## tungsten oxide tetrafluoride in P-1
r²SCAN+rVV10 results
lattice constant a: 4.915 Å
lattice constant b: 8.484 Å
lattice constant c: 8.504 Å
cell angle α: 112.67 degrees
cell angle β: 94.30 degrees
cell angle γ: 94.47 degrees

## Mn6C2N in P-31m
r2SCAN results
site moments (Mn): 2.49 μB
site moments (C): -0.29 μB
site moments (N): -0.17 μB

## Pd2Cu2Au5 in P-1
r2SCAN results
elastic constant (C45): -3.1 GPa
elastic constant (C46): 14.8 GPa
elastic constant (C56): -0.2 GPa

## Ba2Ti4O9F2 in C2/m, N replacing O, 4i site, fractional coordinates 0.35, 0, 0.44, growth regime where this defect forms most readily
r²SCAN with HSE06 band edges results
formation energy with Fermi level at valence band top (charge +1): 1.54 eV
formation energy with Fermi level at valence band top (charge 0): 2.25 eV
formation energy with Fermi level at valence band top (charge -1): 4.21 eV

## CdSnMg2Te4 in I-4
PBE0 results
computed band gap: 2.02 eV

## In8As7P in F-43m, As-on-In antisite defect, 16e position (0.13, 0.13, 0.13), grown under conditions most conducive to this defect
r²SCAN+rVV10 with HSE06 band edges results
remark: further charges may be stable
formation energy with Fermi level at valence band top (charge +1): 0.76 eV
formation energy with Fermi level at valence band top (charge 0): 1.29 eV

## C10H6CuN6O8 in P-1
r²SCAN+rVV10 results
mean Bader charge (Cu): 1.21 e
mean Bader charge (C): 0.55 e
mean Bader charge (O): -0.84 e
mean Bader charge (N): -0.17 e
mean Bader charge (H): 0.16 e

## Ba(AsF6)F in P-1
r2SCAN results
isochoric specific heat at 298 K: 0.522 J/(g K)